DFT results

Q: What does r²SCAN+rVV10 give for Pt₂TeS₆ in No. 162?
A: The interband transition threshold is 0.54 eV, the opaque-surface solar absorptance α_sol is 59 %, the daylight transmission at 10 nm thickness is 26 %, the energy width ΔE of the hyperbolic window is 0.00 eV and the avg. Im ε_inter for λ from 800 to 2500 nm is 6.7.

Q: What does r2SCAN meta-GGA give for RhSbSe in No. 31?
A: The interband transition threshold is 0.94 eV, the opaque-surface solar absorptance α_sol is 53 %, the daylight transmission at 10 nm thickness is 20 %, the energy width ΔE of the hyperbolic window is 0.00 eV and the avg. Im ε_inter for λ from 800 to 2500 nm is 2.8.

Task: estimate the r2SCAN meta-GGA result for Ba₂AcPaN₄ in No. 10.
Answer: interband transition threshold 0.65 eV, opaque-surface solar absorptance α_sol 76 %, daylight transmission at 10 nm thickness 70 %, energy width ΔE of the hyperbolic window 0.00 eV and avg. Im ε_inter for λ from 800 to 2500 nm 1.8